Computed values

compound	space group	system	functional	adsorption energy of CH3 by RPBE [eV]	adsorption energy of C by RPBE [eV]	adsorption energy of C less that of CH3 by RPBE [eV]
SmPd2Au3	C2221	(110) surface	RPBE	0.65	3.92	3.27